Simulation summary

Q: What does r2SCAN give for the 119Sn Mössbauer spectrum of In5Sn2 (space group C2/m, monoclinic)?
A: The Sn isomer shift relative to CaSnO3 or SnO2 is 2.79 mm/s, the Sn quadrupole splitting is -0.68 mm/s, the EFG tensor eigenvalue Vzz for Sn is 8.19 ×10²¹ V/m² and the asymmetry parameter of the electric field gradient at Sn is 0.09.

Q: What does HSE06 with spin–orbit coupling give for holes in SrBi6O4(PO4)4 (space group P-1, triclinic) (remark: The holes are so heavy that they may hop rather than move in bands, which the calculation assumes)?
A: The thermopower S with 1e+18 carriers/cm³ at 600 K is 782 μV K⁻¹, the thermopower S with 1e+19 carriers/cm³ at 600 K is 584 μV K⁻¹, the thermopower S with 1e+20 carriers/cm³ at 600 K is 385 μV K⁻¹ and the thermopower S with 1e+21 carriers/cm³ at 600 K is 188 μV K⁻¹.

Q: What does r2SCAN give for Pt3Ag2 (space group P-3m1, trigonal)?
A: The real part of the relative permittivity at 633 nm is -12 and the imaginary dielectric function ε2(633 nm) is 15.

Q: What does r2SCAN give for melt-quenched amorphous CoTaB (atomic ratio Co:Ta:B = 75:5:20) (remark: a learned potential made the glass)?
A: The dens. is 9.16 g/cc.

Task: estimate the r2SCAN result for YMg3Ni8 (space group R3m, rhombohedral).
Answer: CIELAB lightness L* 82, CIELAB red-green coordinate a* -2, b* (CIELAB color) 10 and C* (CIELAB color) 10

Task: estimate the r2SCAN result for A15 Nb3Au.
Answer: Nb 4d partial density of states at the Fermi level per eV per Nb atom 1.60 and Au 5d partial density of states at the Fermi level per eV per Au atom 0.31

Task: estimate the r2SCAN with spin–orbit coupling result for Cu3VSe2S2 (space group Cmm2, orthorhombic) (remark: The undoped crystal's own electrons and holes change the coefficient by 10 μV/K or more up to 10¹⁸ per cm³ at 900 K, and the second set's often at heavier doping and lower temperature too. Those values hang on the gap, and on giving electrons and holes the same relaxation time. r2SCAN usually makes a gap too narrow. HSE06 gives these bands a gap of 1.77 eV).
Answer: ratio of electrical conductivity to relaxation time at 600 K without doping 0.00054 ×10¹⁸ per Ω m s and ratio of electrical conductivity to relaxation time at 900 K without doping 0.030 ×10¹⁸ per Ω m s

Task: estimate the r2SCAN result for Sc2RhZn (space group Fm-3m, cubic).
Answer: per-atom electron population of the occupied Sc(3d) states 2.0, centre of gravity of the occupied Sc 3d states with respect to the Fermi energy -2.01 eV, per-atom electron population of the occupied Rh(4d) states 8.4, centre of gravity of the occupied Rh 4d states with respect to the Fermi energy -2.69 eV, per-atom electron population of the occupied Zn(3d) states 9.9 and centre of gravity of the occupied Zn 3d states with respect to the Fermi energy -7.43 eV